First-principles data

LaAlO$_{3}$ (lanthanum aluminum oxide) (space group Cmcm), lanthanum interstitial (La$_{i}$), in the growth that favours it most
functional: r2SCAN with HSE06 band edges
remark: further charges may be stable
formation energy with Fermi level in mid gap: -1.33 eV

CsOH·3H2O (space group P21/c), interstitial Cs, in the growth that favours it most
functional: r2SCAN+rVV10 with HSE06 band edges
formation energy with Fermi level in mid gap: 1.45 eV

wurtzite-stannite Cu$_{2}$MgS$_{4}$Si, antisite magnesium on the copper sublattice (Mg$_{Cu}$), in the growth that favours it most
functional: r2SCAN with HSE06 band edges
remark: further charges may be stable
formation energy with Fermi level in mid gap: 1.33 eV

Ag$_{2}$BaGeSe$_{4}$ (space group I222), lanthanum substitutional on barium (La$_{Ba}$), in the growth that favours it most
functional: r2SCAN+rVV10 with HSE06 band edges
formation energy with Fermi level in mid gap: 1.08 eV

Ir$_{3}$Si$_{5}$ (iridium silicide) (space group P2$_{1}$/c), hydrogen at an interstitial site (H$_{i}$), in the growth that favours it most
functional: r2SCAN with HSE06 band edges
formation energy with Fermi level in mid gap: 1.55 eV

TaTe4I (space group P-1), Se on I's site, in equilibrium with the phases into which the crystal would decompose
functional: r2SCAN+rVV10 with HSE06 band edges
formation energy with Fermi level in mid gap: 1.22 eV

Al$_{11}$NO$_{15}$ (space group P1), oxygen monovacancy (V$_{O}$), site 1a at 0.5 1.0 0.25, in the growth that favours it most
functional: r2SCAN with HSE06 band edges
remark: further charges may be stable
formation energy with Fermi level in mid gap: 1.40 eV

Ge$_{2}$SSe (space group P2$_{1}$/m), antisite sulfur on the selenium sublattice (S$_{Se}$), in the growth that favours it most
functional: r2SCAN+rVV10 with HSE06 band edges
remark: Its formation energy is below zero at every Fermi level, so either the crystal takes up this defect in bulk, or a competing phase that would limit it isn't listed
formation energy with Fermi level in mid gap: -0.11 eV

Mg$_{2}$HgCdS$_{4}$ (magnesium mercury cadmium sulfide) (space group I$\bar{4}$2m), lithium substitutional on cadmium (Li$_{Cd}$), in the growth that favours it most
functional: r2SCAN with HSE06 band edges
formation energy with Fermi level in mid gap: 0.41 eV

Al$_{2}$Te$_{5}$ (aluminum telluride) (space group C2/m), arsenic substitutional on tellurium (As$_{Te}$), site 4i at 0.41 0 0.12, in the growth that favours it most
functional: r2SCAN+rVV10 with HSE06 band edges
formation energy with Fermi level in mid gap: 0.42 eV

delafossite CuO$_{2}$Sc (space group R$\bar{3}$m), hydrogen at an interstitial site (H$_{i}$), in the growth that favours it most
functional: r2SCAN with HSE06 band edges
formation energy with Fermi level in mid gap: 1.69 eV

ZnSnAsP (space group I212121), C on P's site, in the growth that favours it most
functional: r2SCAN with HSE06 band edges
formation energy with Fermi level in mid gap: 2.40 eV